r²SCAN predicts that rhombohedral GaAlSeS [#160] has a volume of the conventional unit cell (hexagonal axes, 12 atoms) of 288.8 Å³.
r2SCAN+rVV10 predicts that cubic MgZrNiCd [#216] has a volume of the conventional unit cell (16 atoms) of 269.1 Å³.
MACE-MPA-0 (machine-learned potential) gives orthorhombic Ag₂ZnSiS₂Se₂ [#42] a volume of the conventional unit cell (Z = 4) of 746.3 Å³.
r²SCAN gives cubic CoNi [#221] a volume of the conventional unit cell of 21.92 Å³ and a number of atoms in the cell of 2.
HSE predicts that MgZnGeSiAs4 [I-4] has a volume of the conventional unit cell of 369.3 Å³ and a number of formula units Z of 2.
PET-MAD-S 1.6 (machine-learned potential) gives Cu7PtAu [Imm2] a volume of the conventional unit cell of 229.4 Å³ and a number of formula units Z of 2.
r2SCAN+SOC predicts that Li3MgLa2Pd4 [C222] has a volume of the conventional unit cell (20 atoms) of 401.4 Å³.
r2SCAN+rVV10 predicts that tetragonal MgHg₂ZnSe₄ [#121] has a volume of the conventional unit cell of 423.4 Å³ and a number of formula units Z of 2.
GGA-PBEsol predicts that tetragonal GdRu₂Ge₂ [#139] has a volume of the conventional unit cell of 174.7 Å³ and a number of atoms in the cell of 10.
GGA-PBEsol predicts that monoclinic Cu₂ZnSnSe₃S [#8] has a volume of the conventional unit cell (16 atoms) of 348.8 Å³.
r2SCAN+SOC predicts that ZrTaCu2 [P-6m2] has a volume of the conventional unit cell of 64.62 Å³ and a number of formula units Z of 1.
r2SCAN+rVV10 predicts that orthorhombic MnSAt [#59] has a volume of the conventional unit cell of 161.8 Å³ and a number of atoms in the cell of 6.
SevenNet-0 (machine-learned potential) gives monoclinic VCo₂Ni₃ [#8] a volume of the conventional unit cell of 131.0 Å³ and a number of formula units Z of 2.
DFT-LDA gives monoclinic Cu₂Al₂SeSTe₂ [#5] a volume of the conventional unit cell of 358.5 Å³ and a number of atoms in the cell of 16.
GGA-PBEsol gives monoclinic In₄HgSeS₂ [#10] a volume of the conventional unit cell of 187.2 Å³ and a number of formula units Z of 1.
GGA-PBEsol gives Ag2PbGeO4 [Ama2] a volume of the conventional unit cell (32 atoms) of 472.6 Å³.